First-principles data

r²SCAN gives ZrTa3C4 [I4/mmm] a ⟨V_Bader⟩(Zr) of 10.4 Å3, a ⟨V_Bader⟩(Ta) of 11.1 Å3 and a ⟨V_Bader⟩(C) of 12.1 Å3.
r2SCAN+U gives Ir4NiCa15O24 [P2] a ⟨V_Bader⟩(Ca) of 11.6 Å3, a ⟨V_Bader⟩(Ni) of 10.6 Å3, a ⟨V_Bader⟩(Ir) of 11.5 Å3 and a ⟨V_Bader⟩(O) of 13.4 Å3.
r²SCAN gives Ag4BaS3 [Cmcm] a ⟨V_Bader⟩(Ag) of 18.9 Å3, a ⟨V_Bader⟩(Ba) of 26.9 Å3 and a ⟨V_Bader⟩(S) of 24.9 Å3.
r2SCAN+U gives MnFe7P8O32 [Pm] a ⟨V_Bader⟩(Mn) of 8.4 Å3, a ⟨V_Bader⟩(Fe) of 7.9 Å3, a ⟨V_Bader⟩(P) of 2.7 Å3 and a ⟨V_Bader⟩(O) of 14.5 Å3.
r²SCAN gives BaRh2Cu [R3m] a ⟨V_Bader⟩(Ba) of 28.5 Å3, a ⟨V_Bader⟩(Rh) of 22.6 Å3 and a ⟨V_Bader⟩(Cu) of 16.5 Å3.
r2SCAN+rVV10 predicts that PaLaBa2As4 [P2/m] has a ⟨V_Bader⟩(Ba) of 28.6 Å3, a ⟨V_Bader⟩(La) of 23.0 Å3, a ⟨V_Bader⟩(Pa) of 22.4 Å3 and a ⟨V_Bader⟩(As) of 36.7 Å3.
r²SCAN predicts that PuThCa2N4 [P2/m] has a ⟨V_Bader⟩(Ca) of 12.7 Å3, a ⟨V_Bader⟩(Th) of 18.6 Å3, a ⟨V_Bader⟩(Pu) of 17.2 Å3 and a ⟨V_Bader⟩(N) of 16.7 Å3.
r²SCAN gives SnNiMg14 [P-6m2] a ⟨V_Bader⟩(Mg) of 12.1 Å3, a ⟨V_Bader⟩(Ni) of 49.2 Å3 and a ⟨V_Bader⟩(Sn) of 52.2 Å3.
r²SCAN gives Al3Ag4MgSr2 [P-4m2] a ⟨V_Bader⟩(Sr) of 20.0 Å3, a ⟨V_Bader⟩(Mg) of 8.3 Å3, a ⟨V_Bader⟩(Ag) of 31.9 Å3 and a ⟨V_Bader⟩(Al) of 17.1 Å3.
r²SCAN predicts that Ga7AgBa2 [P-4m2] has a ⟨V_Bader⟩(Ba) of 26.2 Å3, a ⟨V_Bader⟩(Ag) of 23.2 Å3 and a ⟨V_Bader⟩(Ga) of 21.5 Å3.
r²SCAN predicts that Au5Cu2Si [Cmcm] has a ⟨V_Bader⟩(Cu) of 11.4 Å3, a ⟨V_Bader⟩(Au) of 18.3 Å3 and a ⟨V_Bader⟩(Si) of 11.3 Å3.
r2SCAN+U predicts that PuNaK2F8 [I4/mmm] has a ⟨V_Bader⟩(K) of 18.1 Å3, a ⟨V_Bader⟩(Na) of 8.9 Å3, a ⟨V_Bader⟩(Pu) of 13.9 Å3 and a ⟨V_Bader⟩(F) of 15.1 Å3.
r²SCAN gives OsCs2F6 [P-3m1] a ⟨V_Bader⟩(Cs) of 33.0 Å3, a ⟨V_Bader⟩(Os) of 12.0 Å3 and a ⟨V_Bader⟩(F) of 15.2 Å3.
r2SCAN+rVV10 predicts that Bi2NiCa6 [P-62m] has a ⟨V_Bader⟩(Ca) of 17.4 Å3, a ⟨V_Bader⟩(Ni) of 55.6 Å3 and a ⟨V_Bader⟩(Bi) of 56.9 Å3.
r2SCAN+rVV10 predicts that C24H32FeN8O4 [P-1] has a ⟨V_Bader⟩(N) of 15.2 Å3, a ⟨V_Bader⟩(H) of 6.6 Å3, a ⟨V_Bader⟩(Fe) of 8.8 Å3, a ⟨V_Bader⟩(C) of 9.3 Å3 and a ⟨V_Bader⟩(O) of 17.8 Å3.
r2SCAN+rVV10 gives Rb4Ce3PuS8 [R-3m] a ⟨V_Bader⟩(Rb) of 28.1 Å3, a ⟨V_Bader⟩(Ce) of 20.7 Å3, a ⟨V_Bader⟩(Pu) of 21.1 Å3 and a ⟨V_Bader⟩(S) of 34.1 Å3.